Crystal, Space group, Functional, Remark, Largest atomic moment [μB], Magnetisation [T], Lead of parallel spins over the best other order [meV per magnetic atom]
Na₄CrO₂F₃, "P2₁/m, monoclinic", r2SCAN+rVV10, -, 2.39, 0.00, -12
BiMnTeO6, C2/c, r2SCAN+U, the magnetic order is undecided, 3.37, 0.40, 0.0